When the silver bismuth tin selenide AgBiSn2Se4 (#10) is calculated with r2SCAN+rVV10, the calculated band gap including spin-orbit coupling is 0.00 eV.
We ran r2SCAN on VH2 (I4/mmm) and found that its largest atomic magnetic moment is 1.31 Bohr magnetons, its saturation magnetisation μ_0M_s is 0.00 T, its magnitude of the spin polarisation of the Fermi-level density of states is 0.00 % and its E(lowest non-FM order) − E(FM) is -139 meV per magnetic atom.
When the indium tin selenide InSn2Se3 (#139) is calculated with r2SCAN+rVV10, the number of 4p electrons per selenium atom in filled states is 4.5 and the normalized first moment of the occupied Se 4p projected density of states about E_F is -3.61 eV.
We ran r2SCAN on Ca6PdAg3 (P21/m) and found that its average partial charge on calcium by Bader partitioning is 1.26 e, its average partial charge on palladium by Bader partitioning is -2.08 e and its average partial charge on silver by Bader partitioning is -1.82 e.
We ran r2SCAN+rVV10 on a statistically disordered mixed crystal of Hf0.63Sn0.37Se2 (#164) and found that its mean atomic volume is 26 A^3/atom.
We ran r2SCAN with spin–orbit coupling on conduction-band electrons in As2P (#12) (remark: The undoped crystal's own electrons and holes change the coefficient by 10 μV/K or more up to 10¹⁸ per cm³ at 900 K, and the second set's often at heavier doping and lower temperature too. Those values hang on the gap, and on giving electrons and holes the same relaxation time. r2SCAN usually makes a gap too narrow. HSE06 gives these bands a gap of 1.47 eV) and found that its thermoelectric power (TEP) at 900 K with doping of 1e+18 per cubic centimetre is -656 uV/K, its thermoelectric power (TEP) at 900 K with doping of 1e+19 per cubic centimetre is -474 uV/K, its thermoelectric power (TEP) at 900 K with doping of 1e+20 per cubic centimetre is -281 uV/K and its thermoelectric power (TEP) at 900 K with doping of 1e+21 per cubic centimetre is -117 uV/K.
When the strontium lutetium copper selenide SrLuCuSe3 (#63) is calculated with r2SCAN, the effective electron mass in the a direction is 0.32 m₀, the conduction-band effective mass along b is 0.87 m₀ and the c-axis electron effective mass is 0.96 m₀.
We ran r2SCAN on ZnV2O6 (zinc metavanadate) (#60) and found that its shortest V–O distance is 1.67 Å and its shortest Zn–O distance is 2.02 Å.
When rock-salt rubidium bromide (#225) is calculated with r2SCANh, the Debye temperature is 140 K. As measured, it has a Debye temperature of 131 K (calorimetric, limit T to 0 K).
We ran r2SCAN on AlSb2O6 (#150) and found that its calculated band gap is 0.0 eV.
We ran r2SCAN on La4As2O3S6 (#45) and found that its maximum thickness-shear electromechanical coupling coefficient k² is 0.8 %, its highest e_31,f under substrate clamping is 0.17 C m⁻² and its energy harvesting figure of merit in the optimum orientation is 0.26 GPa.
We ran BEEF-vdW on intermetallic Ta3Rh5 (#65) (+1.6% biaxial strain in the (001) plane, other dimensions held) and found that its density of electronic states g(E) within roughly 0.2 eV on either side of the Fermi level is 0.862 states/eV per atom, its E_strain is 11.39 meV/atom and its ⟨σ_∥⟩ (tension positive) is 7.453 GPa.
We ran r2SCAN on the cesium plutonium oxide Cs2PuO4 (#139) and found that its m* of holes parallel to the (001) plane is 10 m₀.
We ran PBEsol on intermetallic Ba2SrZn (#123) and found that its frequency of the lowest Γ-point optical mode (negative values denote imaginary frequencies) is 48.91 1/cm, its ρ_ab (phonon-limited, 300 K) is 49.09 uOhm cm, its ρ_ph(300 K) along c is 77.94 uOhm cm, its λ_e-ph is 0.463 and its mean free path of electrons at 300 K is 4.031 nm.
When UOBr4 (#87) is calculated with r2SCAN+rVV10 shifted to the HSE06 gap, the calculated onset energy in excess of the band gap E_g is 0.30 eV, the energy at which direct absorption first reaches 10 per micrometre is 2.86 eV, the direct optical absorption coefficient α at λ = 589 nm is 0.00 per μm and the ideal solar cell efficiency for a 0.5 μm thick absorber with direct absorption only is 9.7 %.
When the mercury beryllium telluride Hg3BeTe4 (#215) is calculated with HSE06, the calculated minimum direct energy gap is 0.92 eV and the calculated band gap including spin-orbit coupling is 0.62 eV.
When YGeSe (#129) is calculated with r2SCAN, the Se-site V_zz is -3.79 ×10²¹ V/m² and the electric field gradient asymmetry η at the selenium nucleus is 0.00.
When ScNi2TaO6 (R3) is calculated with HSE12s, the calculated direct gap E_g,dir is 5.724 eV, the harmonic mean of the directional hole effective masses is 2.495 m₀ and the max. atomic spin moment m_s is 1.787 Bohr magnetons.
When Y3RhIr2InSn2 (#38) is calculated with r2SCAN, the imaginary part of the dielectric constant due to interband transitions at 0.5 eV is 50, the imaginary part of the dielectric constant due to interband transitions at 0.75 eV is 30, the imaginary part of the dielectric constant due to interband transitions at 1 eV is 31, the imaginary part of the dielectric constant due to interband transitions at 1.25 eV is 18, the imaginary part of the dielectric constant due to interband transitions at 1.5 eV is 20 and the imaginary part of the dielectric constant due to interband transitions at 2 eV is 13.
We ran r2SCAN with HSE06 band edges on substitutional C on the As site (CAs) in CdAl4As4Se (#160) (site 3a at 0 0 0.85) and found that its E(0/-) - E_VBM is 0.09 eV and its E_CBM - E(0/-) is 2.15 eV.
We ran r2SCAN+U+rVV10 shifted to the HSE06 gap on C8H18Cl3FeN2O6 (#5) and found that its static index of refraction (electronic only) is 1.68, its high-frequency dielectric constant ε_∞ is 2.83, its refractive index at 589 nm is 1.71, its long-wavelength Δn is 0.141, its birefringence at 589 nm is 0.163 and its reciprocal dispersive power is 27.
When the copper germanide Cu5Ge (#155) (+0.8% biaxial strain in the (0001) plane) is calculated with r2SCAN+D3(BJ)-ATM, the mean atomic volume is 12 A^3/atom.
We ran r2SCAN with HSE06 band edges on BaIn on amorphous SiO2 (remark: a learned potential made the glass; doubtful) and found that its p-SBH is 6.364 eV.
We ran r2SCAN+rVV10 on amorphous tin zinc hafnium germanium oxide (Zn/(Sn+Zn+Hf+Ge) = 0.14, Hf/(Sn+Zn+Hf+Ge) = 0.12, Ge/(Sn+Zn+Hf+Ge) = 0.06) (remark: a learned potential made the glass) and found that its volumetric mass density is 6.72 g/cm3.
When intermetallic SrAg2GaSn (#107) (on the lattice of SrAg2GaGe) is calculated with AM05, the density of electronic states g(E) within roughly 0.2 eV on either side of the Fermi level is 0.395 states/eV per atom.
We ran r2SCAN on ordered Hf0.75Zr0.25 (#194) and found that its σ_abs/V for a small spherical nanoparticle in water at λ = 400–700 nm is 11 μm²/μm³ and its σ_abs/V for a small spherical nanoparticle in water at λ = 700–1350 nm is 4.2 μm²/μm³.
We ran r2SCAN on intermetallic MgNiGa2 (#63) and found that its plasma frequency along the a axis is 6.5 eV, its plasma frequency along the b axis is 4.6 eV and its c-axis plasma frequency is 6.7 eV.
We ran r2SCAN on the cesium potassium magnesium fluoride CsK2Mg2F7 (#139) and found that its E above hull is 42 meV/atom, its energy of cohesion is 4.41 eV/atom and its crystal density is 3.65 g/cm3.
When TiO2-ended cubic perovskite-structured SrTiO3(001) covered by Nb(110) is calculated with r2SCAN+rVV10 with HSE06 band edges, the n-SBH is 0.0933 eV.
We ran r2SCAN on V6C2N (#162) and found that its ε_1 at 633 nm is 4.1 and its imaginary permittivity ε″ at 633 nm is 30.
We ran G₀W₀@r2SCAN+U on the titanium vanadium oxide TiV2O4 (#74) (start: r²SCAN+U) and found that its conduction-band-edge exchange splitting Δ_ex (G₀W₀/r²SCAN+U) is 0.21 eV and its valence band edge spin splitting (G0W0 on r2SCAN+U) is 0.22 eV.
When amorphous hafnium yttrium magnesium oxide (Y/(Hf+Y+Mg) = 0.17, Mg/(Hf+Y+Mg) = 0.15) is calculated with r2SCAN+rVV10 (remark: a learned potential made the glass), the mass per unit volume is 8.094 g/cm3, the Young's modulus E is 138.923 GPa, the mean cationic coordination number ⟨CN⟩ is 6.178, the mean bond length is 2.133 Å and the energy of formation from the elements is -3.666 eV/atom.